First-principles data

compound  symmetry  method  result
B13C2  R-3m  DFT (PBE)  volume of the unit cell (hexagonal axes, 45 atoms) 335.5 Å³
rhombohedral Ba2CuAl  R3m, rhombohedral  rev-vdW-DF2  volume of the conventional unit cell (hexagonal axes, 12 atoms) 457.7 Å³
Rb2Mo9S11  R-3c  DFT (r2SCAN)  cell volume V (hexagonal axes, 132 atoms) 2777 Å³; volume per atom 21.04 Å³
tetragonal BaPbSn2O6  P4/mmm, tetragonal  DFT (r2SCAN)  unit cell volume 138.2 Å³; number of atoms in the cell 10